## CaCoOS (Pmmm)
GGA-PBE results
remark: another spin order may be lower
net moment per formula unit: 2.04 μB

## HfSe2S (P21/m)
r²SCAN+D4 results
magnetic moment: 0.00 μB per formula unit

## zinc-blende CoO (F-43m)
HSE results
net moment per formula unit: 0.00 μB

## Fe2Ga (Cmmm)
r²SCAN results
total spin moment per formula unit: 5.14 μB

## ZrCo2Al (Pm-3m)
rev-vdW-DF2 results
remark: another spin order may be lower
total spin moment: 1.01 μB/formula unit

## Gd4TiO4Se4 (C2/m)
r²SCAN results
remark: the magnetic order is undecided
total magnetic moment per formula unit: 0.00 μB

## Li6TlSn8Br24 (C2)
HSEsol results
magnetic moment: 0.00 μB/formula unit

## YBiO4 (C2/c)
r²SCAN+rVV10 results
total spin moment: 0.00 μB per formula unit

## Ba2Sr3CaSi2O10 (Pmc21)
HSE results
magnetic moment: 0.00 μB/formula unit

## SrAs (P63/mmc)
r²SCAN+rVV10 results
magnetic moment: 0.00 μB per formula unit

## FeRhPdMn (I-4m2)
GGA-PBEsol results
net magnetic moment: 0.14 μB/formula unit

## Fe8In (I4/mmm)
r²SCAN results
remark: another spin order may be lower
total magnetic moment per formula unit: 21.43 μB

## Si2Se (Pmmn)
r²SCAN+D4 results
net magnetic moment: 0.00 μB per formula unit

## AcTeBr (P4/nmm)
r²SCAN+rVV10 results
total magnetic moment per formula unit: 0.00 μB

## KCr2O3 (R-3m)
r²SCAN results
magnetic moment: 0.00 μB/formula unit

## MoMn2O6 (P-31m)
PBEsol+SOC results
remark: doubtful; other calculations of this phase find no net moment
net magnetic moment: 4.18 μB per formula unit

## NH4InBr2 (Pmm2)
r²SCAN+rVV10 results
net moment: 0.00 μB/formula unit

## Pt3FePdNi3 (P4mm)
GGA-PBEsol results
remark: another spin order may be lower
net magnetic moment: 6.05 μB per formula unit

## NaBeAlF6 (P-31c)
r²SCAN results
net magnetisation: 0.00 μB per formula unit

## YTa2H6 (I4/mmm)
GGA-PBEsol results
total spin moment per formula unit: 0.00 μB

## MgPtGa2 (Fm-3m)
r²SCAN results
magnetic moment: 0.00 μB/formula unit

## Ce5Ge3C (P63/mcm)
r²SCAN results
magnetic moment: 4.03 μB/formula unit

## dolerophanite (copper oxysulfate)
r²SCAN+D4 results
magnetic moment: 0.00 μB per formula unit

## cobalt thiocyanate (Co(SCN)2) (C2/m)
r²SCAN+rVV10 results
net magnetic moment: 0.00 μB/formula unit